{"formula": "BeZnTe2", "sg": "R3m", "xc": "DFT (r2SCAN)", "volume of the conventional unit cell (hexagonal axes) [Å³]": 307.4, "number of atoms in the cell": 12}
{"formula": "Al5N7PSb3", "sg": "P3m1, no. 156", "xc": "DFT (PBEsol)", "volume of the conventional unit cell (Z = 1) [Å³]": 220.4, "volume per atom [Å³]": 13.77}
{"formula": "SSe2Sn5Te2", "sg": "R3m, no. 160", "xc": "DFT (r2SCAN)", "volume of the conventional unit cell (hexagonal axes) [Å³]": 876.4, "number of atoms in the cell": 30, "volume per atom [Å³]": 29.21}
{"formula": "S5SeTaTi2", "sg": "P3m1, no. 156", "xc": "HSE06+D3(BJ)", "volume of the conventional unit cell (Z = 1) [Å³]": 163.9, "volume per atom [Å³]": 18.21}
{"formula": "intermetallic ThMgNi4", "sg": "F-43m, no. 216", "xc": "DFT (r2SCAN)", "volume of the conventional unit cell [Å³]": 349.7, "number of formula units Z": 4}
{"formula": "intermetallic ScCoSn", "sg": "P4/nmm, no. 129", "xc": "DFT (r2SCAN)", "volume of the conventional unit cell (6 atoms) [Å³]": 115.6}
{"formula": "neptunium triiodide (NpI3)", "sg": "P63/m, no. 176", "xc": "AM05+U", "volume of the conventional unit cell [Å³]": 302.3, "number of atoms in the cell": 8}
{"formula": "intermetallic Ta2MoRu8Ni", "sg": "P3m1, no. 156", "xc": "DFT (r2SCAN)", "volume of the conventional unit cell [Å³]": 175.1, "number of atoms in the cell": 12}
{"formula": "barium gold sulfide BaAu2S2", "sg": "I41/amd, no. 141", "xc": "DFT (r2SCAN)", "volume of the conventional unit cell (Z = 4) [Å³]": 541.6, "volume per atom [Å³]": 27.08}
{"formula": "InBY4Sb6", "sg": "Cm", "xc": "r²SCAN+SOC", "volume of the conventional unit cell (Z = 2) [Å³]": 796.9}
{"formula": "lithium niobium oxide Li8NbO6", "sg": "R-3, no. 148", "xc": "DFT (LDA)", "volume of the conventional unit cell (hexagonal axes) [Å³]": 376.2, "number of atoms in the cell": 45, "volume per atom [Å³]": 8.360}
{"formula": "intermetallic BaMg4Ag", "sg": "Pmma, no. 51", "xc": "DFT (r2SCAN)", "volume of the conventional unit cell [Å³]": 333.4, "number of atoms in the cell": 12}
{"formula": "hafnium tin oxide HfSnO4", "sg": "Cmmm, no. 65", "xc": "PET-OMat-S (machine-learned potential)", "volume of the conventional unit cell [Å³]": 152.2, "number of formula units Z": 2, "volume per atom [Å³]": 12.69}
{"formula": "thallium mercury telluride Tl2Hg3Te4", "sg": "C2/c, no. 15", "xc": "DFT (r2SCAN)", "volume of the conventional unit cell [Å³]": 1225, "number of formula units Z": 4}
{"formula": "mercury vanadium chloride HgV4Cl8", "sg": "C2/m, no. 12", "xc": "r²SCAN+U", "volume of the conventional unit cell [Å³]": 597.5, "number of formula units Z": 2, "volume per atom [Å³]": 22.98}
{"formula": "gallium vanadium oxide Ga3VO7", "sg": "R3m, no. 160", "xc": "PET-MAD-S 1.6 (machine-learned potential)", "volume of the conventional unit cell (hexagonal axes, Z = 3) [Å³]": 391.8}
{"formula": "cadmium mercury zinc selenide Cd2HgZnSe4", "sg": "P-4m2, no. 115", "xc": "PET-MAD-S 1.6 (machine-learned potential)", "volume of the conventional unit cell (8 atoms) [Å³]": 219.4}
{"formula": "intermetallic Ce4AuCdCu2", "sg": "Pmmm, no. 47", "xc": "SevenNet-0 (machine-learned potential)", "volume of the conventional unit cell (Z = 1) [Å³]": 183.7, "volume per atom [Å³]": 22.96}
{"formula": "cadmium tin arsenide CdSn2As2", "sg": "R-3m, no. 166", "xc": "r²SCAN+rVV10", "volume of the conventional unit cell (hexagonal axes) [Å³]": 363.6, "number of atoms in the cell": 15}
{"formula": "hafnium platinum silicide HfPt5Si", "sg": "P4/mmm, no. 123", "xc": "DFT (r2SCAN)", "volume of the conventional unit cell [Å³]": 110.6, "number of formula units Z": 1}
{"formula": "strontium diphosphate (Sr2P2O7)", "sg": "C2/m, no. 12", "xc": "SevenNet-0+D3(BJ) (machine-learned potential)", "volume of the conventional unit cell (22 atoms) [Å³]": 325.8}
{"formula": "tin(IV) nitride (Sn3N4)", "sg": "I-43d, no. 220", "xc": "DFT (PBE)", "volume of the conventional unit cell (28 atoms) [Å³]": 432.3}
{"formula": "lead strontium tantalum oxide Pb3SrTa2O9", "sg": "P63/m, no. 176", "xc": "DFT (r2SCAN)", "volume of the conventional unit cell [Å³]": 479.5, "number of atoms in the cell": 30}
{"formula": "barium gallium aluminum sulfide BaGaAlS4", "sg": "P4/nbm, no. 125", "xc": "DFT (r2SCAN)", "volume of the conventional unit cell (Z = 2) [Å³]": 363.5}